DFT (r2SCAN) run on MnRh5Ir2 (I4/mmm) finished: shear modulus = 156 GPa, Young's modulus = 390 GPa, Poisson ratio = 0.25, density = 14.3 g/cm³, hydrostatic bulk modulus = 262 GPa, universal anisotropy index = 0.26
DFT (r2SCAN) run on Zn₂IrTi₂ (No. 65) finished: sizes of spin moments (with spin-orbit coupling, Ti) = 0.57 μB
DFT (r2SCAN) run on ScCmO₃ (No. 62) finished: energy above hull = 0.0 meV/atom, cohesive energy = 6.98 eV/atom, density = 8.80 g/cm³, net moment = 0.00 μB per formula unit, formation energy with spin-orbit coupling = -3.695 eV/atom
r²SCAN+D3(BJ) run on ordered In₀.₂₅Al₀.₇₅S (No. 186) finished: onset of strong absorption (10 per μm) = 3.073 eV, reflectance at 589 nm = 20.89 %, refractive index at 589 nm = 2.684, extinction coefficient at 589 nm = 0.000, refractive index at 193 nm = 2.647, extinction coefficient at 193 nm = 1.862
DFT (r2SCAN) run on BaMgIn6 (P4/mmm) finished: colour CIELAB (L*) = 85, colour CIELAB (a*) = 1, colour CIELAB (b*) = -1, colour CIELAB (C*) = 2
DFT (r2SCAN) run on W₃ZrN₆ (No. 193) finished: density = 10.14 g/cm³, cohesive energy = 6.65 eV/atom, states at Fermi level = 0.16 per eV per atom
r²SCAN+rVV10 run on Bi₄Rh₂Sr₃ (No. 12) finished: states at Fermi level with spin-orbit coupling = 0.48 per eV per atom
r²SCAN+D3(BJ) run on Al₂P₂Se₅S (No. 8) (remark: doubtful) finished: hole mass (harmonic mean over directions) = 0.542 m_e
r²SCAN+rVV10 run on zinc chloride (No. 33), 300 K finished: lattice thermal conductivity = 0.93 W/(m K), isotopically pure lattice thermal conductivity = 0.94 W/(m K), lattice thermal conductivity in 100 nm grains = 0.80 W/(m K), lattice thermal diffusivity = 0.59 mm²/s, isochoric heat capacity = 1.59 MJ/(m³ K), heat capacity weighted anharmonic linewidth percent of frequency = 3.0
DFT (r2SCAN) run on MnSr₂O₃ (No. 71), -0.5% axial strain in the [010] direction finished: density of states within about 0.2 eV of the Fermi level = 0.107 states/eV per atom, spin polarisation near the Fermi level = 5.35 %, largest spin moment on one atom = 3.201 μB, energy relative to the unstrained cell = 0.283 meV/atom, uniaxial stress, positive in tension = -1.051 GPa
r²SCAN+rVV10 run on CdHg₂SeTe₂ (No. 8) finished: volume = 33 Å³ per atom
PBEsol+DMFT at 600 K, paramagnetic run on LiMgTi4V2N8 (C222), double counting: following, bands: pbesol, kelvin: 600 finished: paramagnet's gap by DMFT = 0.0 eV